r²SCAN+rVV10 with HSE06 band edges run on AlPS4 in P-42c, interstitial H (remark: further charges may be stable) finished: E_ZPL (hole capture, initial charge -1) = 1.91 eV, Franck-Condon shift dFC for capture of a hole by a center of charge -1 = 0.70 eV, peak emission energy Eem for hole capture at charge -1 (if radiative) = 1.21 eV, luminescence band width at 300 K for capture of a hole by the defect with charge -1 = 0.49 eV
r²SCAN+rVV10 with HSE06 band edges run on C18H15CrNO3 in P-1, No. 2, H vacancy (V_H), Wyckoff site 2i, x = 0.18, y = 0.81, z = 0.85 (remark: further charges may be stable) finished: E_ZPL (hole capture, initial charge -1) = 3.20 eV, Franck-Condon shift dFC for capture of a hole by a center of charge -1 = 0.67 eV, mean phonon energy ħω for hole capture at q = -1 = 132 meV, classical hole capture barrier (q = -1) = 2.41 eV, peak emission energy Eem for hole capture at charge -1 (if radiative) = 2.54 eV, luminescence band width at 300 K for capture of a hole by the defect with charge -1 = 0.70 eV
r²SCAN+rVV10 with HSE06 band edges run on CdMgSe2 in P-4m2, No. 115, Mg vacancy (V_Mg) finished: zero-phonon line for electron capture in charge state -1 = 0.95 eV, dFC (electron capture, initial charge state -1) = 0.55 eV, mean energy of the phonons coupled to electron capture by a center of charge -1 = 19 meV, lower bound on the Huang–Rhys factor S for electron capture in charge state -1 = 28.6, classical electron capture barrier for charge state -1 = 0.07 eV
r²SCAN+rVV10 with HSE06 band edges run on Rb2S2 in P-62m, Rb vacancy, site 3g at 0.64 0 0.5 (remark: further charges may be stable) finished: zero-phonon line for electron capture in charge state 0 = 1.26 eV, dFC (electron capture, initial charge state 0) = 0.54 eV, mean energy of the phonons coupled to electron capture by a center of charge 0 = 47 meV, lower bound on the Huang–Rhys factor S for electron capture in charge state 0 = 11.5, classical electron capture barrier for charge state 0 = 0.23 eV, PL peak position for radiative electron capture by the 0 charge state = 0.71 eV
r²SCAN with HSE06 band edges run on zirconium(IV) oxide in Pca21, No. 29, Cl interstitial defect (Cl_i) (remark: further charges may be stable) finished: zero-phonon line for electron capture in charge state 0 = 4.08 eV, dFC (electron capture, initial charge state 0) = 1.47 eV, mean energy of the phonons coupled to electron capture by a center of charge 0 = 64 meV, lower bound on the Huang–Rhys factor S for electron capture in charge state 0 = 22.9
r²SCAN with HSE06 band edges run on CdMg2O3 in P-3m1, No. 164, Cd vacancy (V_Cd) finished: zero-phonon line for electron capture in charge state -1 = 2.37 eV, dFC (electron capture, initial charge state -1) = 0.96 eV, mean energy of the phonons coupled to electron capture by a center of charge -1 = 57 meV, lower bound on the Huang–Rhys factor S for electron capture in charge state -1 = 16.8, classical electron capture barrier for charge state -1 = 0.51 eV, PL peak position for radiative electron capture by the -1 charge state = 1.41 eV
r²SCAN with HSE06 band edges run on 4H-carborundum, W interstitial defect (W_i) finished: zero-phonon line for electron capture in charge state +2 = 1.77 eV, dFC (electron capture, initial charge state +2) = 0.44 eV, mean energy of the phonons coupled to electron capture by a center of charge +2 = 70 meV, classical electron capture barrier for charge state +2 = 1.01 eV, PL peak position for radiative electron capture by the +2 charge state = 1.33 eV, emission FWHM at 300 K for electron capture in charge state +2 = 0.44 eV
r²SCAN with HSE06 band edges run on Cu3Ag3P2S8 in P1, No. 1, Mn-on-Cu substitution (Mn_Cu), position 1a, x/a = 0.49, y/b = 0.86, z/c = 0.75 finished: E_ZPL (hole capture, initial charge 0) = 1.62 eV, Franck-Condon shift dFC for capture of a hole by a center of charge 0 = 0.40 eV, mean phonon energy ħω for hole capture at q = 0 = 32 meV, peak emission energy Eem for hole capture at charge 0 (if radiative) = 1.22 eV
r²SCAN with HSE06 band edges run on kiddcreekite WSnCu6S8, Sb-on-Sn substitution (Sb_Sn) finished: E_ZPL (hole capture, initial charge 0) = 0.98 eV, Franck-Condon shift dFC for capture of a hole by a center of charge 0 = 0.24 eV, mean phonon energy ħω for hole capture at q = 0 = 30 meV, lower bound on the electron–phonon coupling strength (Huang–Rhys S) for hole capture at defect charge 0 = 7.9, classical hole capture barrier (q = 0) = 0.59 eV, peak emission energy Eem for hole capture at charge 0 (if radiative) = 0.75 eV
r²SCAN with HSE06 band edges run on Ta3LaO9 in Pnma, No. 62, Ta-on-La antisite defect (Ta_La) (remark: further charges may be stable) finished: E_ZPL (hole capture, initial charge +1) = 3.39 eV, Franck-Condon shift dFC for capture of a hole by a center of charge +1 = 1.02 eV, mean phonon energy ħω for hole capture at q = +1 = 61 meV, lower bound on the electron–phonon coupling strength (Huang–Rhys S) for hole capture at defect charge +1 = 16.7, peak emission energy Eem for hole capture at charge +1 (if radiative) = 2.37 eV
r²SCAN+rVV10 with HSE06 band edges run on cubic cadmium(II) telluride, F-on-Te substitution (F_Te) finished: E_ZPL (hole capture, initial charge -1) = 0.83 eV, Franck-Condon shift dFC for capture of a hole by a center of charge -1 = 0.40 eV, mean phonon energy ħω for hole capture at q = -1 = 13 meV, lower bound on the electron–phonon coupling strength (Huang–Rhys S) for hole capture at defect charge -1 = 31.1, classical hole capture barrier (q = -1) = 0.11 eV, peak emission energy Eem for hole capture at charge -1 (if radiative) = 0.42 eV
r²SCAN with HSE06 band edges run on PtZnF6 in R-3, No. 148, F vacancy (V_F) finished: zero-phonon line for electron capture in charge state +1 = 3.17 eV, dFC (electron capture, initial charge state +1) = 0.95 eV, mean energy of the phonons coupled to electron capture by a center of charge +1 = 71 meV, lower bound on the Huang–Rhys factor S for electron capture in charge state +1 = 13.2, classical electron capture barrier for charge state +1 = 1.30 eV, PL peak position for radiative electron capture by the +1 charge state = 2.22 eV
r²SCAN with HSE06 band edges run on CaAl2O(BO3)2 in R-3c, F on O's site, site 6a at 0 0 0.25 finished: E_ZPL (hole capture, initial charge -1) = 4.93 eV, Franck-Condon shift dFC for capture of a hole by a center of charge -1 = 1.77 eV, mean phonon energy ħω for hole capture at q = -1 = 69 meV, lower bound on the electron–phonon coupling strength (Huang–Rhys S) for hole capture at defect charge -1 = 25.6, classical hole capture barrier (q = -1) = 1.42 eV, peak emission energy Eem for hole capture at charge -1 (if radiative) = 3.16 eV
r²SCAN+rVV10 with HSE06 band edges run on stannite CdCu2GeTe4, Ge vacancy (V_Ge) (remark: further charges may be stable) finished: E_ZPL (hole capture, initial charge +1) = 0.38 eV, Franck-Condon shift dFC for capture of a hole by a center of charge +1 = 0.18 eV, mean phonon energy ħω for hole capture at q = +1 = 11 meV, lower bound on the electron–phonon coupling strength (Huang–Rhys S) for hole capture at defect charge +1 = 16.1, classical hole capture barrier (q = +1) = 0.06 eV
hybrid DFT (HSE06) run on alpha-Si3N4 in P31c, interstitial P (remark: further charges may be stable) finished: E_ZPL (hole capture, initial charge -1) = 3.39 eV, Franck-Condon shift dFC for capture of a hole by a center of charge -1 = 1.21 eV, mean phonon energy ħω for hole capture at q = -1 = 65 meV, lower bound on the electron–phonon coupling strength (Huang–Rhys S) for hole capture at defect charge -1 = 18.6, classical hole capture barrier (q = -1) = 0.97 eV, peak emission energy Eem for hole capture at charge -1 (if radiative) = 2.17 eV
r²SCAN+rVV10 with HSE06 band edges run on ThCuTlSe3 in Cmcm, No. 63, Th-on-Cu antisite defect (Th_Cu) finished: zero-phonon line for electron capture in charge state +3 = 1.30 eV, dFC (electron capture, initial charge state +3) = 0.37 eV, mean energy of the phonons coupled to electron capture by a center of charge +3 = 16 meV, lower bound on the Huang–Rhys factor S for electron capture in charge state +3 = 23.4, classical electron capture barrier for charge state +3 = 0.58 eV, PL peak position for radiative electron capture by the +3 charge state = 0.93 eV
r²SCAN with HSE06 band edges run on Ba3Nb2O18P4 in P-1, No. 2, native Ba interstitial (Ba_i) (remark: further charges may be stable) finished: E_ZPL (hole capture, initial charge +1) = 3.74 eV, Franck-Condon shift dFC for capture of a hole by a center of charge +1 = 0.73 eV, mean phonon energy ħω for hole capture at q = +1 = 98 meV, lower bound on the electron–phonon coupling strength (Huang–Rhys S) for hole capture at defect charge +1 = 7.5, peak emission energy Eem for hole capture at charge +1 (if radiative) = 3.01 eV
r²SCAN+rVV10 with HSE06 band edges run on Ga2AgAsSe2 in I-4m2, No. 119, Ni-on-Ga substitution (Ni_Ga) finished: zero-phonon line for electron capture in charge state 0 = 0.55 eV, dFC (electron capture, initial charge state 0) = 0.14 eV, mean energy of the phonons coupled to electron capture by a center of charge 0 = 22 meV, lower bound on the Huang–Rhys factor S for electron capture in charge state 0 = 6.5, classical electron capture barrier for charge state 0 = 0.30 eV, PL peak position for radiative electron capture by the 0 charge state = 0.41 eV
r²SCAN+rVV10 with HSE06 band edges run on KNaTe in Pnma, Nd on Na's site (remark: further charges may be stable) finished: E_ZPL (hole capture, initial charge +1) = 2.08 eV, Franck-Condon shift dFC for capture of a hole by a center of charge +1 = 0.42 eV, mean phonon energy ħω for hole capture at q = +1 = 17 meV, lower bound on the electron–phonon coupling strength (Huang–Rhys S) for hole capture at defect charge +1 = 25.1, classical hole capture barrier (q = +1) = 1.62 eV, peak emission energy Eem for hole capture at charge +1 (if radiative) = 1.66 eV
r²SCAN with HSE06 band edges run on CdK2O2 in Pbcn, No. 60, K vacancy (V_K) (remark: further charges may be stable) finished: zero-phonon line for electron capture in charge state 0 = 1.69 eV, dFC (electron capture, initial charge state 0) = 0.66 eV, mean energy of the phonons coupled to electron capture by a center of charge 0 = 46 meV, lower bound on the Huang–Rhys factor S for electron capture in charge state 0 = 14.3, classical electron capture barrier for charge state 0 = 0.41 eV, PL peak position for radiative electron capture by the 0 charge state = 1.03 eV
DD-RSH-CAM run on 2H-moly disulfide in P63/mmc, No. 194, Al interstitial defect (Al_i) (remark: further charges may be stable) finished: zero-phonon line for electron capture in charge state +2 = 1.06 eV, dFC (electron capture, initial charge state +2) = 0.03 eV, PL peak position for radiative electron capture by the +2 charge state = 1.03 eV, emission FWHM at 300 K for electron capture in charge state +2 = 0.09 eV
r²SCAN+rVV10 with HSE06 band edges run on zinc telluride in F-43m, No. 216, Zn-on-Te antisite defect (Zn_Te) finished: zero-phonon line for electron capture in charge state 0 = 1.23 eV, dFC (electron capture, initial charge state 0) = 0.82 eV, mean energy of the phonons coupled to electron capture by a center of charge 0 = 9 meV, lower bound on the Huang–Rhys factor S for electron capture in charge state 0 = 88.6, classical electron capture barrier for charge state 0 = 0.05 eV
r²SCAN with HSE06 band edges run on GaAgSeS in I212121, No. 24, S vacancy (V_S) finished: E_ZPL (hole capture, initial charge -1) = 1.47 eV, Franck-Condon shift dFC for capture of a hole by a center of charge -1 = 0.21 eV, mean phonon energy ħω for hole capture at q = -1 = 22 meV, lower bound on the electron–phonon coupling strength (Huang–Rhys S) for hole capture at defect charge -1 = 9.4, classical hole capture barrier (q = -1) = 1.88 eV, peak emission energy Eem for hole capture at charge -1 (if radiative) = 1.26 eV
r²SCAN with HSE06 band edges run on CaSr3O4 in Cmmm, No. 65, Li-on-Ca substitution (Li_Ca) finished: zero-phonon line for electron capture in charge state 0 = 3.89 eV, dFC (electron capture, initial charge state 0) = 0.76 eV, mean energy of the phonons coupled to electron capture by a center of charge 0 = 44 meV, lower bound on the Huang–Rhys factor S for electron capture in charge state 0 = 17.3, classical electron capture barrier for charge state 0 = 3.22 eV, PL peak position for radiative electron capture by the 0 charge state = 3.13 eV
r²SCAN with HSE06 band edges run on PtSi3As2 in P1, No. 1, Pt vacancy (V_Pt), position 1a, x/a = 0, y/b = 0, z/c = 0 finished: E_ZPL (hole capture, initial charge -1) = 0.51 eV, Franck-Condon shift dFC for capture of a hole by a center of charge -1 = 0.21 eV, mean phonon energy ħω for hole capture at q = -1 = 26 meV, lower bound on the electron–phonon coupling strength (Huang–Rhys S) for hole capture at defect charge -1 = 8.2, classical hole capture barrier (q = -1) = 0.10 eV, peak emission energy Eem for hole capture at charge -1 (if radiative) = 0.29 eV
r²SCAN+rVV10 with HSE06 band edges run on In2TeSe4 in I4/m, Ni on Te's site (remark: further charges may be stable) finished: E_ZPL (hole capture, initial charge -1) = 1.60 eV, Franck-Condon shift dFC for capture of a hole by a center of charge -1 = 0.31 eV, mean phonon energy ħω for hole capture at q = -1 = 21 meV, lower bound on the electron–phonon coupling strength (Huang–Rhys S) for hole capture at defect charge -1 = 14.6, classical hole capture barrier (q = -1) = 1.36 eV, peak emission energy Eem for hole capture at charge -1 (if radiative) = 1.29 eV
r²SCAN with HSE06 band edges run on Li2B6O9F2 in Cc, No. 9, F vacancy (V_F), position 4a, x/a = 0.27, y/b = 0.36, z/c = 0.15 (remark: further charges may be stable) finished: E_ZPL (hole capture, initial charge 0) = 5.89 eV, Franck-Condon shift dFC for capture of a hole by a center of charge 0 = 3.02 eV, mean phonon energy ħω for hole capture at q = 0 = 93 meV, classical hole capture barrier (q = 0) = 0.68 eV, peak emission energy Eem for hole capture at charge 0 (if radiative) = 2.86 eV, luminescence band width at 300 K for capture of a hole by the defect with charge 0 = 1.28 eV
r²SCAN with HSE06 band edges run on Rb2ThF6 in P-62m, O on F's site, site 3f at 0.22 0 0 finished: zero-phonon line for electron capture in charge state 0 = 4.82 eV, dFC (electron capture, initial charge state 0) = 2.11 eV, mean energy of the phonons coupled to electron capture by a center of charge 0 = 34 meV, lower bound on the Huang–Rhys factor S for electron capture in charge state 0 = 61.7, PL peak position for radiative electron capture by the 0 charge state = 2.71 eV
r²SCAN+rVV10 with HSE06 band edges run on CuKS in Pnma, No. 62, Mn-on-Cu substitution (Mn_Cu) finished: zero-phonon line for electron capture in charge state +1 = 1.73 eV, dFC (electron capture, initial charge state +1) = 0.30 eV, mean energy of the phonons coupled to electron capture by a center of charge +1 = 20 meV, PL peak position for radiative electron capture by the +1 charge state = 1.43 eV
r²SCAN with HSE06 band edges run on monoclinic monocalcium gallate, O vacancy (V_O), Wyckoff 4e, x = 0.03, y = 0.53, z = 0.82 (remark: further charges may be stable) finished: zero-phonon line for electron capture in charge state +1 = 2.61 eV, dFC (electron capture, initial charge state +1) = 1.42 eV, mean energy of the phonons coupled to electron capture by a center of charge +1 = 50 meV, lower bound on the Huang–Rhys factor S for electron capture in charge state +1 = 28.5, classical electron capture barrier for charge state +1 = 0.25 eV, PL peak position for radiative electron capture by the +1 charge state = 1.20 eV
r²SCAN with HSE06 band edges run on double perovskite TaScBa2O6, Ba vacancy (V_Ba) (remark: further charges may be stable) finished: zero-phonon line for electron capture in charge state -1 = 4.09 eV, dFC (electron capture, initial charge state -1) = 1.06 eV, mean energy of the phonons coupled to electron capture by a center of charge -1 = 52 meV, lower bound on the Huang–Rhys factor S for electron capture in charge state -1 = 20.3, classical electron capture barrier for charge state -1 = 2.15 eV, PL peak position for radiative electron capture by the -1 charge state = 3.02 eV
r²SCAN with HSE06 band edges run on BaHf(PO4)2 in P-3m1, O vacancy, site 2d at 1/3 2/3 0.06 (remark: further charges may be stable; The perfect crystal gains by a distortion that a defect or a carrier set off in another calculation, so it is probably unstable at 0 K, and these numbers are for the undistorted form; From another starting structure this defect rearranged the whole cell, so a lower form exists, its energies are upper limits, and its levels may be wrong) finished: zero-phonon line for electron capture in charge state +1 = 3.50 eV, dFC (electron capture, initial charge state +1) = 2.08 eV, mean energy of the phonons coupled to electron capture by a center of charge +1 = 82 meV, classical electron capture barrier for charge state +1 = 0.25 eV, PL peak position for radiative electron capture by the +1 charge state = 1.43 eV, emission FWHM at 300 K for electron capture in charge state +1 = 1.01 eV